DFT-PBEsol gives KNdO2 (No. 166) ((10-10) plane strained biaxially by +1.5%) a (10-10) out-of-plane strain of -0.773 %.